Calculated properties

According to r2SCAN+U, NiB₄O₇ (space group No. 216) has a heat of formation of -2.29 eV/atom. According to r²SCAN, SrPdZn₂ (space group No. 63) has a DOS(E_F) of 0.54 per eV per atom. At the PBEsol level, CaMg₂Ag₂ (space group No. 139) (under biaxial strain of +1% in the (100) plane) shows a calculated energy band gap of 0.00 eV. At the r2SCAN+U level, MgSnVF₆ (space group No. 163) shows an electron effective mass m_n* (density of states) of 0.89 m_e, an effective density of states at the conduction band edge at 300 K of 2.1e+19 per cm³, a gap to the next-higher conduction band in the same spin channel of 0.53 eV, an absolute energy difference between the majority- and minority-spin conduction band edges of 0.14 eV, a hole eff. mass of 21 m_e and a density-of-states mass m_d* for holes of 10 m_e.